First-principles data

r2SCAN+rVV10 run on Pmc21 ScAlN2(100) [wurtzite (11-20)] on P63/mmc InGaO3(0001) finished: work of separation = 2.83 J/m^2, shortest interatomic distance across the interface = 1.71 Å, interface dipole = 0.34 eV
r2SCAN+rVV10 run on Fm-3m Co (100) on P4/mbm Hf3Si2 (100) finished: work of separation = 4.10 J/m^2, shortest interatomic distance across the interface = 2.37 Å, V_CPD = 0.509 eV
r2SCAN+rVV10 run on I4_1/amd Sn (100) on Fm-3m Rh2P (110), fit 2 finished: work of separation = 2.14 J/m^2, shortest interatomic distance across the interface = 2.65 Å, V_CPD = -0.772 eV
r2SCAN+rVV10 run on Pm-3m NiAl (111) on Fm-3m Ir (111) finished: work of separation = 4.20 J/m^2, shortest interatomic distance across the interface = 2.35 Å, V_CPD = -1.36 eV
r2SCAN+rVV10 run on F-43m BeSe (110) on I4_1/a SrWO4 (001) finished: work of separation = 0.56 J/m^2, shortest interatomic distance across the interface = 1.58 Å, interface dipole = 1.66 eV
r2SCAN+rVV10 run on Im-3m Li (111) on Fddd TiSi2 (010) finished: work of separation = 1.98 J/m^2, shortest interatomic distance across the interface = 2.54 Å, V_CPD = -1.69 eV
r2SCAN+rVV10 run on P312 SrGeTeO6 (11-20) on P4_2/mnm TiO2 (101) finished: work of separation = 1.63 J/m^2, shortest interatomic distance across the interface = 1.88 Å, interface dipole = -0.14 eV
r2SCAN+rVV10 run on P2/c GdTaO4 (11-1) on I4/mmm Sr4As2O (001) finished: work of separation = 0.71 J/m^2, shortest interatomic distance across the interface = 2.36 Å, interface dipole = 0.50 eV
r2SCAN+rVV10 run on Cmcm BaPd(010) on Imma BaAg2(011) finished: work of separation = 0.767 J/m^2, shortest interatomic distance across the interface = 2.82 Å, V_CPD = -0.150 eV
r2SCAN+rVV10 run on P-4m2 InGaP2 (112) [zincblende (110)] on Cmc2_1 Bi2GeO5 (110) finished: work of separation = 1.29 J/m^2, shortest interatomic distance across the interface = 1.92 Å, interface dipole = 1.74 eV
r2SCAN+rVV10 run on Pm-3m LiTl (110) on Fm-3m Cu (110), fit 3 finished: work of separation = 2.04 J/m^2, shortest interatomic distance across the interface = 2.64 Å, V_CPD = -1.02 eV
r2SCAN+rVV10 run on Im-3m Fe(110) on I41/a SrMoO4(112) (remark: this method failed a lab check: work of separation) finished: work of separation = 1.22 J/m^2
r2SCAN+rVV10 run on Cmcm AgCuS(010) on P4/nmm SrTiN2(001) finished: work of separation = 0.482 J/m^2, shortest interatomic distance across the interface = 3.14 Å, interface dipole = 1.92 eV
r2SCAN+rVV10 run on C2/m As2Te3(001) on C2/c LuNbO4(110) finished: work of separation = 0.419 J/m^2, shortest interatomic distance across the interface = 1.97 Å, interface dipole = 0.944 eV
r2SCAN+rVV10 run on Cmcm YGe (010) on Fm-3m Cu (111) finished: work of separation = 2.65 J/m^2, shortest interatomic distance across the interface = 2.44 Å, V_CPD = -0.697 eV
r2SCAN+rVV10 run on I41/amd ScVO4(101) on I41/a BaWO4(001) finished: work of separation = 0.921 J/m^2, shortest interatomic distance across the interface = 2.10 Å, interface dipole = 0.0938 eV
r2SCAN+rVV10 run on I4_1/amd YSi2 (001) on P4/nmm SnO (001) (remark: this method failed a lab check: work of separation) finished: work of separation = 1.00 J/m^2
r2SCAN+rVV10 run on P6/mmm YB2 (10-11) on Pmmn Ag3Sn (100) finished: work of separation = 1.88 J/m^2, shortest interatomic distance across the interface = 2.34 Å, V_CPD = -1.28 eV
r2SCAN+rVV10 run on F-43m InP(110) on Fddd SrN6(011) finished: work of separation = 0.622 J/m^2, shortest interatomic distance across the interface = 2.35 Å, interface dipole = 0.369 eV
r2SCAN+rVV10 run on P6_3mc CdSe (10-10) on R3m MoS2 (0001) finished: work of separation = 0.26 J/m^2, shortest interatomic distance across the interface = 3.34 Å, interface dipole = 0.06 eV
r2SCAN+rVV10 run on Im-3m Fe (100) on Pa-3 CuS2 (100) finished: work of separation = 3.09 J/m^2, shortest interatomic distance across the interface = 2.29 Å, V_CPD = -1.47 eV
r2SCAN+rVV10 run on P63/mmc WS2(0001) on R-3 ZnTiO3(0001) finished: work of separation = 0.45 J/m^2, shortest interatomic distance across the interface = 2.74 Å, interface dipole = -0.54 eV
r2SCAN+rVV10 run on Fm-3m Au(111) on P2/c NiWO4(010) (remark: this method failed a lab check: work of separation) finished: work of separation = 0.727 J/m^2
r2SCAN+rVV10 run on Pm-3m ZrRh3 (111) on P6_3mc BeO (0001)A (remark: this method failed a lab check: work of separation) finished: work of separation = 2.17 J/m^2
r2SCAN+rVV10 run on P42/mnm IrO2(110) on P63/mmc AuSn(10-11) finished: work of separation = 2.24 J/m^2, shortest interatomic distance across the interface = 2.04 Å, V_CPD = 1.62 eV
r2SCAN+rVV10 run on I4/mcm Mo2B(101) on Pm-3m LuMg(100) finished: work of separation = 4.01 J/m^2, shortest interatomic distance across the interface = 2.40 Å, V_CPD = 0.842 eV
r2SCAN+rVV10 run on Fm-3m TiN(100) on P2/c MgWO4(010) (remark: this method failed a lab check: work of separation) finished: work of separation = 0.772 J/m^2
r2SCAN+rVV10 run on Pm-3m ScAl3 (100) on R3m NiS (11-20) finished: work of separation = 2.78 J/m^2, shortest interatomic distance across the interface = 2.32 Å, V_CPD = -1.83 eV
r2SCAN+rVV10 run on P-6m2 InSe (0001) on Cmcm Al2TiO5 (010) finished: work of separation = 0.30 J/m^2, shortest interatomic distance across the interface = 3.10 Å, interface dipole = 0.04 eV
r2SCAN+rVV10 run on I-42d CuBS2 (101) on P2_12_12_1 ZnO2H2 (001) finished: work of separation = 1.00 J/m^2, shortest interatomic distance across the interface = 1.46 Å, interface dipole = -0.0395 eV
r2SCAN+rVV10 run on C2/m PaOBr3(001) on P4/nmm LaOF(100) finished: work of separation = 0.171 J/m^2, shortest interatomic distance across the interface = 2.75 Å, interface dipole = 0.594 eV
r2SCAN+rVV10 run on Fm-3m Au (111) on Pnma SnS (100) (remark: this method failed a lab check: work of separation) finished: work of separation = 0.940 J/m^2